DFT results

ZnO (#216), temperature: 300 by self-consistent phonons (a learned potential corrected by r2SCAN, on DFT's structure as the potential relaxed it when warm) → F_vib(300 K, SCPH, r2SCAN-corrected MLIP) 26.6 meV/atom, S_vib (300 K, SCPH, r2SCAN-corrected MLIP) 44.2 J/(mol K), temperature above which the structure is dynamically stable by SCPH with a machine-learning potential corrected to r2SCAN 0.0 K, lattice anharmonicity σ at 300 K (SCPH with an r²SCAN-corrected force field, zero-point effects omitted) 0.23; vs lab value: ZnO (P63mc): standard entropy = 10.4 cal/(mol K) (298 K, heat capacity integration)